First-principles data

* LiNiInF6 (P42nm): r2SCAN+U average on-site plus induced spin moment μ_s per Ni 2 Bohr magnetons